DFT results

r²SCAN+SOC gives C14H18N4O2 in P-1 a SOC-induced valence-band spin splitting of 0.00 meV, a valence-band spin-splitting coefficient α of 0.00 eV Å, a spin splitting Δ_CB of 0.00 meV and a spin-splitting parameter α of the conduction band of 0.00 eV Å.
r²SCAN+SOC gives BaAsSe2F in P-1, no. 2 a SOC-induced valence-band spin splitting of 0.00 meV, a valence-band spin-splitting coefficient α of 0.00 eV Å, a spin splitting Δ_CB of 0.00 meV and a spin-splitting parameter α of the conduction band of 0.00 eV Å.
r²SCAN+SOC gives CsRbPtTe2 in Imm2, no. 44 a SOC-induced valence-band spin splitting of 14 meV, a valence-band spin-splitting coefficient α of 0.34 eV Å and a spin splitting Δ_CB of 8 meV.
r²SCAN+SOC predicts that HfNb3O6 in R-3, no. 148 has a SOC-induced valence-band spin splitting of 0.00 meV, a valence-band spin-splitting coefficient α of 0.00 eV Å, a spin splitting Δ_CB of 0.00 meV and a spin-splitting parameter α of the conduction band of 0.00 eV Å.
r²SCAN+SOC predicts that Sn3PS4F3 in R3, no. 146 has a SOC-induced valence-band spin splitting of 31 meV, a spin splitting Δ_CB of 7 meV and a spin-splitting parameter α of the conduction band of 0.10 eV Å.
r²SCAN+SOC predicts that K2Ti2S5 in C2/c has a SOC-induced valence-band spin splitting of 0.00 meV, a valence-band spin-splitting coefficient α of 0.00 eV Å, a spin splitting Δ_CB of 0.00 meV and a spin-splitting parameter α of the conduction band of 0.00 eV Å.
r²SCAN+SOC gives tetragonal Lu2Ge2O7 a SOC-induced valence-band spin splitting of 3 meV and a spin splitting Δ_CB of 0.00 meV.
r²SCAN+SOC gives C5H13N3O3 in P-1, no. 2 a SOC-induced valence-band spin splitting of 0.00 meV, a valence-band spin-splitting coefficient α of 0.00 eV Å, a spin splitting Δ_CB of 0.00 meV and a spin-splitting parameter α of the conduction band of 0.00 eV Å.
r²SCAN+SOC gives C18H15ClN2 in P-1 a SOC-induced valence-band spin splitting of 0.00 meV, a valence-band spin-splitting coefficient α of 0.00 eV Å, a spin splitting Δ_CB of 0.00 meV and a spin-splitting parameter α of the conduction band of 0.00 eV Å.
r²SCAN+SOC predicts that C5H4N4S in Ibam, no. 72 has a SOC-induced valence-band spin splitting of 0.00 meV, a valence-band spin-splitting coefficient α of 0.00 eV Å, a spin splitting Δ_CB of 0.00 meV and a spin-splitting parameter α of the conduction band of 0.00 eV Å.
r²SCAN+SOC predicts that orthorhombic CsAgCl2 has a SOC-induced valence-band spin splitting of 0.00 meV, a valence-band spin-splitting coefficient α of 0.00 eV Å, a spin splitting Δ_CB of 0.00 meV and a spin-splitting parameter α of the conduction band of 0.00 eV Å.
r²SCAN+SOC gives hexagonal LiAl2(OH)6Br a SOC-induced valence-band spin splitting of 0.00 meV, a valence-band spin-splitting coefficient α of 0.00 eV Å, a spin splitting Δ_CB of 0.00 meV and a spin-splitting parameter α of the conduction band of 0.00 eV Å.
r²SCAN+SOC predicts that CaMg2(PO4)2 in P-3, no. 147 has a SOC-induced valence-band spin splitting of 0.00 meV, a valence-band spin-splitting coefficient α of 0.00 eV Å, a spin splitting Δ_CB of 0.00 meV and a spin-splitting parameter α of the conduction band of 0.00 eV Å.
r²SCAN+SOC predicts that C14H6CoKN2O8 in I4_1/a, no. 88 has a SOC-induced valence-band spin splitting of 0.00 meV, a valence-band spin-splitting coefficient α of 0.00 eV Å, a spin splitting Δ_CB of 0.00 meV and a spin-splitting parameter α of the conduction band of 0.00 eV Å.
r²SCAN+SOC gives C16H10Cl4O6Zn in P-1, no. 2 a SOC-induced valence-band spin splitting of 0.00 meV, a valence-band spin-splitting coefficient α of 0.00 eV Å, a spin splitting Δ_CB of 0.00 meV and a spin-splitting parameter α of the conduction band of 0.00 eV Å.
r²SCAN+SOC gives Co2O3 in Pbca, no. 61 a SOC-induced valence-band spin splitting of 0.00 meV, a valence-band spin-splitting coefficient α of 0.00 eV Å, a spin splitting Δ_CB of 0.00 meV and a spin-splitting parameter α of the conduction band of 0.00 eV Å.
r²SCAN+SOC gives Cd2SnAs4 in Pnma, no. 62 a SOC-induced valence-band spin splitting of 0.00 meV, a valence-band spin-splitting coefficient α of 0.00 eV Å, a spin splitting Δ_CB of 0.00 meV and a spin-splitting parameter α of the conduction band of 0.00 eV Å.
r²SCAN+SOC gives Rb2Zn3PtF12 in R-3m, no. 166 a SOC-induced valence-band spin splitting of 0.00 meV, a valence-band spin-splitting coefficient α of 0.00 eV Å, a spin splitting Δ_CB of 0.00 meV and a spin-splitting parameter α of the conduction band of 0.00 eV Å.
r²SCAN+SOC gives RbKGeI4 in I4mm a SOC-induced valence-band spin splitting of 0.00 meV, a valence-band spin-splitting coefficient α of 0.17 eV Å, a spin splitting Δ_CB of 0.00 meV and a spin-splitting parameter α of the conduction band of 0.10 eV Å.
r²SCAN+SOC gives AlHSe in Pnnm, no. 58 a SOC-induced valence-band spin splitting of 0.00 meV, a valence-band spin-splitting coefficient α of 0.00 eV Å, a spin splitting Δ_CB of 0.00 meV and a spin-splitting parameter α of the conduction band of 0.00 eV Å.
r²SCAN+SOC gives Ag2In2SiS6 in Cc, no. 9 a SOC-induced valence-band spin splitting of 0.00 meV and a spin splitting Δ_CB of 0.00 meV.
r²SCAN+SOC predicts that InCrO4Cl in C2/m has a SOC-induced valence-band spin splitting of 0.00 meV, a valence-band spin-splitting coefficient α of 0.00 eV Å, a spin splitting Δ_CB of 0.00 meV and a spin-splitting parameter α of the conduction band of 0.00 eV Å.
r²SCAN+SOC gives K3Rh2IrO6 in C2/m, no. 12 a SOC-induced valence-band spin splitting of 0.00 meV, a valence-band spin-splitting coefficient α of 0.00 eV Å, a spin splitting Δ_CB of 0.00 meV and a spin-splitting parameter α of the conduction band of 0.00 eV Å.
r²SCAN+SOC gives RbHgF2 in Pm, no. 6 a SOC-induced valence-band spin splitting of 0.00 meV, a valence-band spin-splitting coefficient α of 0.09 eV Å, a spin splitting Δ_CB of 0.00 meV and a spin-splitting parameter α of the conduction band of 0.09 eV Å.
r²SCAN+SOC predicts that AgAlSiSe4 in I-4, no. 82 has a SOC-induced valence-band spin splitting of 30 meV and a spin splitting Δ_CB of 0.00 meV.
r²SCAN+SOC predicts that Ag2InF5 in Cmcm, no. 63 has a SOC-induced valence-band spin splitting of 0.00 meV, a valence-band spin-splitting coefficient α of 0.00 eV Å, a spin splitting Δ_CB of 0.00 meV and a spin-splitting parameter α of the conduction band of 0.00 eV Å.
r²SCAN+SOC predicts that InGaSe3 in C2/m, no. 12 has a SOC-induced valence-band spin splitting of 0.00 meV, a valence-band spin-splitting coefficient α of 0.00 eV Å, a spin splitting Δ_CB of 0.00 meV and a spin-splitting parameter α of the conduction band of 0.00 eV Å.
r²SCAN+SOC predicts that MoO3 in P-1 has a SOC-induced valence-band spin splitting of 0.00 meV, a valence-band spin-splitting coefficient α of 0.00 eV Å, a spin splitting Δ_CB of 0.00 meV and a spin-splitting parameter α of the conduction band of 0.00 eV Å.
r²SCAN+SOC gives C13H7ClF3NO2S in P-1, no. 2 a SOC-induced valence-band spin splitting of 0.00 meV, a valence-band spin-splitting coefficient α of 0.00 eV Å, a spin splitting Δ_CB of 0.00 meV and a spin-splitting parameter α of the conduction band of 0.00 eV Å.
r²SCAN+SOC predicts that Sr2ScAlSe5 in Cmc21 has a SOC-induced valence-band spin splitting of 0.00 meV, a valence-band spin-splitting coefficient α of 0.06 eV Å and a spin splitting Δ_CB of 0.00 meV.
r²SCAN+SOC predicts that SrZnZr2N4 in Cmcm, no. 63 has a SOC-induced valence-band spin splitting of 0.00 meV, a valence-band spin-splitting coefficient α of 0.00 eV Å, a spin splitting Δ_CB of 0.00 meV and a spin-splitting parameter α of the conduction band of 0.00 eV Å.
r²SCAN+SOC gives NaCa2Cl5 in Cmcm, no. 63 a SOC-induced valence-band spin splitting of 0.00 meV, a valence-band spin-splitting coefficient α of 0.00 eV Å, a spin splitting Δ_CB of 0.00 meV and a spin-splitting parameter α of the conduction band of 0.00 eV Å.